Computed values

Q: What does r²SCAN + spin-orbit coupling give for Ti3Pd4Sb4 [I-42m] (remark: The undoped crystal's own electrons and holes change the coefficient by 10 μV/K or more up to 10¹⁸ per cm³ at 600 K and up to 10¹⁹ at 900 K, and the second set's often at heavier doping and lower temperature too. Those values hang on the gap, and on giving electrons and holes the same relaxation time)?
A: The intrinsic conductivity per unit relaxation time (σ/τ) at T = 600 K is 0.013 ×10¹⁸ per Ω m s and the intrinsic conductivity per unit relaxation time (σ/τ) at T = 900 K is 0.24 ×10¹⁸ per Ω m s.

Task: estimate the HSE06 + spin-orbit coupling result for RhIn$_3$ [P4$_2$/mnm, No. 136].
Answer: intrinsic conductivity per unit relaxation time (σ/τ) at T = 300 K 160 ×10¹⁸ per Ω m s, intrinsic conductivity per unit relaxation time (σ/τ) at T = 600 K 150 ×10¹⁸ per Ω m s and intrinsic conductivity per unit relaxation time (σ/τ) at T = 900 K 150 ×10¹⁸ per Ω m s

Q: What does HSE06 + spin-orbit coupling give for MgBeSn$_2$P$_4$ [I-4, No. 82]?
A: The σ$_a$/τ (undoped, 900 K) is 0.00011 ×10¹⁸ per Ω m s and the σ$_{cc}$/τ at zero doping and T = 900 K is 6.2e-05 ×10¹⁸ per Ω m s.

Q: What does HSE06 + spin-orbit coupling give for TaNiTe$_5$ [Cmcm, No. 63]?
A: The intrinsic conductivity per unit relaxation time (σ/τ) at T = 300 K is 170 ×10¹⁸ per Ω m s, the intrinsic conductivity per unit relaxation time (σ/τ) at T = 600 K is 170 ×10¹⁸ per Ω m s and the intrinsic conductivity per unit relaxation time (σ/τ) at T = 900 K is 170 ×10¹⁸ per Ω m s.

Q: What does HSE06 + spin-orbit coupling give for ScNbS$_4$ [C2/m, No. 12]?
A: The intrinsic conductivity per unit relaxation time (σ/τ) at T = 300 K is 0.0046 ×10¹⁸ per Ω m s, the intrinsic conductivity per unit relaxation time (σ/τ) at T = 600 K is 0.32 ×10¹⁸ per Ω m s and the intrinsic conductivity per unit relaxation time (σ/τ) at T = 900 K is 1.8 ×10¹⁸ per Ω m s.

Task: estimate the r²SCAN + spin-orbit coupling result for hexagonal BaTiS$_3$ [P6$_3$/mmc, No. 194] (remark: The undoped crystal's own electrons and holes change the coefficient by 10 μV/K or more up to 10²⁰ per cm³ at 300 K, up to 10²⁰ at 600 K and up to 10²¹ at 900 K, and the second set's often at heavier doping and lower temperature too. Those values, of which some even have their sign reversed, hang on the overlap, and on giving electrons and holes the same relaxation time. r2SCAN can close a real gap. HSE06 gives these bands a gap of 0.17 eV).
Answer: intrinsic conductivity per unit relaxation time (σ/τ) at T = 300 K 4.0 ×10¹⁸ per Ω m s, intrinsic conductivity per unit relaxation time (σ/τ) at T = 600 K 7.6 ×10¹⁸ per Ω m s and intrinsic conductivity per unit relaxation time (σ/τ) at T = 900 K 13 ×10¹⁸ per Ω m s

Task: estimate the HSE06 + spin-orbit coupling result for Sc$_2$S$_3$ [Fddd, No. 70].
Answer: σ$_a$/τ (undoped, 900 K) 5e-05 ×10¹⁸ per Ω m s, intrinsic b-axis conductivity per unit relaxation time (σ$_b$/τ) at T = 900 K 5.2e-05 ×10¹⁸ per Ω m s and σ$_{cc}$/τ at zero doping and T = 900 K 4.3e-05 ×10¹⁸ per Ω m s

Task: estimate the HSE06 + spin-orbit coupling result for Cd$_4$Te$_3$Se [Pmm2, No. 25].
Answer: intrinsic conductivity per unit relaxation time (σ/τ) at T = 600 K 3.8e-05 ×10¹⁸ per Ω m s and intrinsic conductivity per unit relaxation time (σ/τ) at T = 900 K 0.0031 ×10¹⁸ per Ω m s

Task: estimate the r²SCAN + spin-orbit coupling result for Hf2N2S [P-3m1].
Answer: σ$_a$/τ (undoped, 600 K) 3.8e-05 ×10¹⁸ per Ω m s, σ$_a$/τ (undoped, 900 K) 0.0034 ×10¹⁸ per Ω m s, σ$_{cc}$/τ at zero doping and T = 600 K 3.5e-05 ×10¹⁸ per Ω m s and σ$_{cc}$/τ at zero doping and T = 900 K 0.0030 ×10¹⁸ per Ω m s

Task: estimate the r²SCAN + spin-orbit coupling result for BaCaMgAsP [Cmc21] (remark: The undoped crystal's own electrons and holes change the coefficient by 10 μV/K or more up to 10¹⁸ per cm³ at 900 K, and the second set's often at heavier doping and lower temperature too. Those values hang on the gap, and on giving electrons and holes the same relaxation time. r2SCAN usually makes a gap too narrow. HSE06 gives these bands a gap of 1.29 eV).
Answer: σ$_a$/τ (undoped, 600 K) 0.00026 ×10¹⁸ per Ω m s, σ$_a$/τ (undoped, 900 K) 0.014 ×10¹⁸ per Ω m s, intrinsic b-axis conductivity per unit relaxation time (σ$_b$/τ) at T = 600 K 5.6e-05 ×10¹⁸ per Ω m s, intrinsic b-axis conductivity per unit relaxation time (σ$_b$/τ) at T = 900 K 0.0027 ×10¹⁸ per Ω m s, σ$_{cc}$/τ at zero doping and T = 600 K 0.00020 ×10¹⁸ per Ω m s and σ$_{cc}$/τ at zero doping and T = 900 K 0.010 ×10¹⁸ per Ω m s

Q: What does HSE06 + spin-orbit coupling give for Cu2CdGeTe2S2 [C2]?
A: The intrinsic conductivity per unit relaxation time (σ/τ) at T = 600 K is 0.00023 ×10¹⁸ per Ω m s and the intrinsic conductivity per unit relaxation time (σ/τ) at T = 900 K is 0.011 ×10¹⁸ per Ω m s.

Q: What does r²SCAN + spin-orbit coupling give for Ba$_4$VN$_4$ [P-1, No. 2] (remark: The undoped crystal's own electrons and holes change the coefficient by 10 μV/K or more up to 10¹⁹ per cm³ at 300 K, up to 10²⁰ at 600 K and up to 10²⁰ at 900 K, and the second set's often at heavier doping and lower temperature too. Those values, of which some even have their sign reversed, hang on the gap, and on giving electrons and holes the same relaxation time. r2SCAN usually makes a gap too narrow. HSE06 gives these bands a gap of 0.36 eV)?
A: The undoped electrical conductivity over relaxation time along the best-conducting direction at 300 K is 0.31 ×10¹⁸ per Ω m s, the undoped electrical conductivity over relaxation time along the best-conducting direction at 600 K is 3.3 ×10¹⁸ per Ω m s, the undoped electrical conductivity over relaxation time along the best-conducting direction at 900 K is 8.1 ×10¹⁸ per Ω m s, the second-largest principal value of intrinsic σ/τ at 300 K is 0.11 ×10¹⁸ per Ω m s, the second-largest principal value of intrinsic σ/τ at 600 K is 1.1 ×10¹⁸ per Ω m s and the second-largest principal value of intrinsic σ/τ at 900 K is 2.7 ×10¹⁸ per Ω m s.

Q: What does r²SCAN + spin-orbit coupling give for GeP$_3$ [R-3m, No. 166] (remark: The undoped crystal's own electrons and holes change the coefficient by 10 μV/K or more up to 10²¹ per cm³ at 300 K, up to 10²¹ at 600 K and up to 10²¹ at 900 K, and the second set's often at heavier doping and lower temperature too. Those values hang on the overlap, and on giving electrons and holes the same relaxation time. r2SCAN can close a real gap. HSE06 gives these bands no gap)?
A: The σ$_a$/τ (undoped, 300 K) is 300 ×10¹⁸ per Ω m s, the σ$_a$/τ (undoped, 600 K) is 300 ×10¹⁸ per Ω m s, the σ$_a$/τ (undoped, 900 K) is 300 ×10¹⁸ per Ω m s, the σ$_{cc}$/τ at zero doping and T = 300 K is 540 ×10¹⁸ per Ω m s, the σ$_{cc}$/τ at zero doping and T = 600 K is 540 ×10¹⁸ per Ω m s and the σ$_{cc}$/τ at zero doping and T = 900 K is 540 ×10¹⁸ per Ω m s.

Task: estimate the r²SCAN + spin-orbit coupling result for WO$_3$ [P-42$_1$m, No. 113].
Answer: σ$_a$/τ (undoped, 900 K) 0.0019 ×10¹⁸ per Ω m s and σ$_{cc}$/τ at zero doping and T = 900 K 7.7e-05 ×10¹⁸ per Ω m s

Q: What does HSE06 + spin-orbit coupling give for Bi$_4$GeTe$_6$S [P-3m1, No. 164]?
A: The intrinsic conductivity per unit relaxation time (σ/τ) at T = 300 K is 0.20 ×10¹⁸ per Ω m s, the intrinsic conductivity per unit relaxation time (σ/τ) at T = 600 K is 1.1 ×10¹⁸ per Ω m s and the intrinsic conductivity per unit relaxation time (σ/τ) at T = 900 K is 2.4 ×10¹⁸ per Ω m s.

Task: estimate the r²SCAN + spin-orbit coupling result for LaCuW$_2$O$_8$ [P-1, No. 2] (remark: The undoped crystal's own electrons and holes change the coefficient by 10 μV/K or more up to 10¹⁸ per cm³ at 900 K, and the second set's often at heavier doping and lower temperature too. Those values hang on the gap, and on giving electrons and holes the same relaxation time. r2SCAN usually makes a gap too narrow. HSE06 gives these bands a gap of 2.63 eV).
Answer: undoped electrical conductivity over relaxation time along the best-conducting direction at 900 K 0.0010 ×10¹⁸ per Ω m s, second-largest principal value of intrinsic σ/τ at 900 K 0.00060 ×10¹⁸ per Ω m s and smallest principal value of intrinsic σ/τ at 900 K 0.00047 ×10¹⁸ per Ω m s